As measured, FeBO3 (R-3c) has a refractive index of 2.1 (calcite type, single crystal, at 525 nm). calcite-type FeBO3 was studied in r2SCAN+U shifted to the HSE06 gap, where its n(0) equals 2.04, its high-frequency dielectric constant equals 4.18, its 589 nm refractive index equals 2.13, its long-wavelength birefringence equals 0.071, its refractive-index anisotropy at 589 nm equals 0.073 and its Abbe value equals 16.

Within r2SCAN shifted to the HSE06 gap, Mg3Ga2Cr12Se24 (#119) is found to have a n(0) of 3.01, a high-frequency dielectric constant of 9.04, a 589 nm refractive index of 3.57, a long-wavelength birefringence of 0.010, a refractive-index anisotropy at 589 nm of 0.077 and a photon energy at which the direct absorption coefficient reaches 1 μm⁻¹ of 1.41 eV.

CsTlHg2F8 (#10) was studied in r2SCAN shifted to the HSE06 gap, where its n(0) equals 1.63, its high-frequency dielectric constant equals 2.66, its 589 nm refractive index equals 1.66, its long-wavelength birefringence equals 0.087, its refractive-index anisotropy at 589 nm equals 0.091 and its Abbe value equals 33.

Within r2SCAN shifted to the HSE06 gap, Ac(OH)S (#156) is found to have a n(0) of 2.19, a high-frequency dielectric constant of 4.80, a 589 nm refractive index of 2.28, a long-wavelength birefringence of 0.038, a refractive-index anisotropy at 589 nm of 0.062 and an Abbe value of 18.